Calculated properties

As measured, CuFeO2 (delafossite, R-3m) has a Néel temperature of 14 K (approximate, Mössbauer). With r2SCAN fit to orders, Monte Carlo, we obtain for CuFeO2 (space group Pna21) (transition: Néel) a Néel point from a spin-model fit to magnetic orders of 754 K.
Calculations on CsFe2F7 (space group P4/mmm, No. 123) with r2SCAN+U fit to orders, Monte Carlo yield a Néel point from a spin-model fit to magnetic orders of 293 K.
Calculations on Cr2OCl2 (space group C2/m) with r2SCAN+U fit to orders, Monte Carlo yield a Néel point from a spin-model fit to magnetic orders of 174 K.
With r2SCAN+U fit to orders, Monte Carlo, we obtain for MnFe(BO3)(CO3) (space group P2/c, No. 13) (transition: Néel) a Néel point from a spin-model fit to magnetic orders of 206 K.
Experimentally, KFeF4 (Cmcm) has a Néel temperature of 137 K. With r2SCAN+U fit to orders, Monte Carlo, we obtain for KFeF4 (space group Cmcm, No. 63) a Néel point from a spin-model fit to magnetic orders of 152 K.
When Ni(OH)2 (P-3m1) is measured, the Néel temperature is 25.75 K (CdI2 type, bulk, adiabatic calorimetry). Calculations on brucite-type Ni(OH)2 (transition: Néel) with r2SCAN+rVV10 fit to orders, Monte Carlo yield a Néel point from a spin-model fit to magnetic orders of 22 K.
In the lab, MnCl2 (R-3m) shows a Néel temperature of 1.96 K. Calculations on MnCl2 (space group Pbcn) with r2SCAN+U+rVV10 fit to orders, Monte Carlo yield a Néel point from a spin-model fit to magnetic orders of 112 K.
With r2SCAN fit to orders, Monte Carlo, we obtain for CsFeO2 (space group I-42d, No. 122) (transition: Néel) a Néel point from a spin-model fit to magnetic orders of 1190 K.
With r2SCAN+rVV10 fit to orders, Monte Carlo, we obtain for MnOF (space group P4_12_12, No. 92) (transition: Néel) a Néel point from a spin-model fit to magnetic orders of 42 K.
With r2SCAN fit to orders, Monte Carlo, we obtain for Ba2Mn2O5 (space group C2, No. 5) (transition: Néel) a Néel point from a spin-model fit to magnetic orders of 165 K.
Calculations on KCoBr3 (space group R-3c, No. 167) with r2SCAN+rVV10 fit to orders, Monte Carlo yield a Néel point from a spin-model fit to magnetic orders of 303 K.
With r2SCAN+U fit to orders, Monte Carlo, we obtain for Cr2O(PO4) (space group C2/c) (transition: Néel) a Néel point from a spin-model fit to magnetic orders of 143 K.
With r2SCAN+U+rVV10 fit to orders, Monte Carlo, we obtain for Cs2FeCl5 (space group P4/mmm) (transition: Néel) a Néel point from a spin-model fit to magnetic orders of 100 K.
Calculations on ordered W0.5Mo0.5F3 (space group P4/mmm, No. 123) (transition: Néel) with r2SCAN+U fit to orders, Monte Carlo yield a Néel point from a spin-model fit to magnetic orders of 294 K.
As measured, CoCl2(H2O)2 (C2/m) has a Néel temperature of 17.5 K (approximate). With r2SCAN fit to orders, Monte Carlo, we obtain for CoCl2·2H2O (space group Immm, No. 71) (transition: Néel) a Néel point from a spin-model fit to magnetic orders of 154 K.
Calculations on Ni7O8 (space group Fm-3m, No. 225) (transition: Néel) with r2SCAN+U fit to orders, Monte Carlo yield a Néel point from a spin-model fit to magnetic orders of 302 K.